Computed values

## Y4Hf3O12 (space group P-1)
r2SCAN results
net magnetic moment: 0.00 μB/formula unit

## InSnAs (space group Imm2)
r²SCAN+rVV10 results
total magnetic moment: 0.00 μB/formula unit

## Hg₂O (space group P2₁/c)
PBEsol results
magnetic moment per formula unit: 0.00 μB

## NiZr₃S₆ (space group P3̄1c)
r2SCAN results
magnetic moment: 0.00 μB per formula unit

## TmCuO2 (space group R-3m)
r2SCAN results
remark: 4f moments left out
net magnetic moment: 0.00 μB per formula unit

## Ra₂PO₂N₂H (space group Pnma)
r²SCAN+D4 results
total spin moment: 0.00 μB/formula unit

## SrCu3O4 (space group P4/mmm)
PBEsol results
remark: other calculations of this phase find no net moment
total magnetic moment: 0.62 μB per formula unit

## Li₂MnTe₂ (space group P4̄2m)
r2SCAN results
net moment: 0.00 μB/formula unit